Computed values

Calculations on Pt$_{2}$ScSi (space group Pnma) with DFT (r2SCAN) yield a unit cell volume (Z = 4) of 256.3 Å³.
Calculations on CuAl2-type In2Cu (space group I4/mcm) with MS-B86bl yield a unit cell volume (12 atoms) of 234.4 Å³ and a volume per atom of 19.54 Å³.
With DFT (r2SCAN), we obtain for CrVTaB$_{2}$ (space group I4/m) a unit cell volume of 417.6 Å³, a number of formula units Z of 8 and a volume per atom of 10.44 Å³.
With hybrid DFT (HSE06), we obtain for FeCuKF$_{6}$ (space group Cc) a unit cell volume of 568.4 Å³ and a number of atoms in the cell of 36.
Calculations on Fe2Co4AlGaC2 (space group I4/mmm) with DFT (r2SCAN) yield a unit cell volume of 211.2 Å³ and a number of formula units Z of 2.
With r2SCAN+rVV10, we obtain for Zr$_{6}$CO$_{2}$ (space group P$\bar{3}$1m) a unit cell volume (9 atoms) of 145.2 Å³ and a volume per atom of 16.13 Å³.
Calculations on hollandite-type manganese(IV) oxide with r2SCAN+U yield a unit cell volume (24 atoms) of 270.2 Å³.
Calculations on GaAl2P3 (space group I-4m2) with PET-MAD-S 1.6 (machine-learned potential) yield a unit cell volume of 245.2 Å³, a number of atoms in the cell of 12 and a volume per atom of 20.43 Å³.
With DFT-PBEsol, we obtain for chalcopyrite zinc tin diarsenide a unit cell volume (16 atoms) of 401.3 Å³.
Calculations on Y3ZrO (space group Pm-3m) with rSCAN yield a unit cell volume (Z = 1) of 113.0 Å³.
Calculations on gray As (space group R-3m) with B3LYP (remark: it relaxed far from the starting structure) yield a unit cell volume (hexagonal axes) of 293.3 Å³, a number of atoms in the cell of 6 and a volume per atom of 48.89 Å³.
With r2SCAN+rVV10, we obtain for CdBi$_{2}$Se$_{4}$ (space group Fd$\bar{3}$m) a unit cell volume (56 atoms) of 1683 Å³ and a volume per atom of 30.06 Å³.
Calculations on V$_{2}$ScCsO$_{7}$ (space group Pmc2$_{1}$) with PBE+U yield a unit cell volume (Z = 2) of 291.9 Å³.
With r2SCAN+rVV10, we obtain for Pb2AcBr2F5 (space group P63/mmc) a unit cell volume (20 atoms) of 432.4 Å³ and a volume per atom of 21.62 Å³.
Calculations on Pr3Ga3Ge2O10S3 (space group P-62c) with r2SCAN0 yield a unit cell volume (42 atoms) of 646.8 Å³.
Calculations on CsCuBr3 (space group I4/mmm) with HSEsol yield a unit cell volume of 600.4 Å³, a number of formula units Z of 4 and a volume per atom of 30.02 Å³.
With DFT (r2SCAN), we obtain for CuPt$_{6}$Pd$_{2}$ (space group P$\bar{6}$m2) a unit cell volume of 135.2 Å³, a number of atoms in the cell of 9 and a volume per atom of 15.02 Å³.
With GFN1-xTB (tight binding), we obtain for beta-carborundum a unit cell volume of 90.17 Å³, a number of atoms in the cell of 8 and a volume per atom of 11.27 Å³.
With DFT (r2SCAN), we obtain for Pt$_{3}$La$_{4}$ (space group R$\bar{3}$c) a unit cell volume (hexagonal axes) of 1171 Å³ and a number of formula units Z of 6.
Calculations on chalcopyrite AgGaSe2 (space group I-42d) with rVV10 yield a unit cell volume (Z = 4) of 418.1 Å³.
Calculations on AlTi$_{3}$N (space group P4/mbm) with DFT (r2SCAN) yield a unit cell volume of 138.6 Å³, a number of atoms in the cell of 10 and a volume per atom of 13.86 Å³.
Calculations on ordered Sn$_{0.125}$Ge$_{0.125}$Si$_{0.75}$ (space group Cm) with PET-MAD-S 1.6 (machine-learned potential) yield a unit cell volume of 353.8 Å³ and a number of atoms in the cell of 16.
With r2SCAN+rVV10, we obtain for Sr4BiO3 (space group R-3m) a unit cell volume (hexagonal axes, Z = 3) of 501.4 Å³.
With TPSS, we obtain for Pb$_{3}$HgSe$_{2}$Te$_{2}$ (space group Cmmm) a unit cell volume (Z = 2) of 495.9 Å³ and a volume per atom of 31.00 Å³.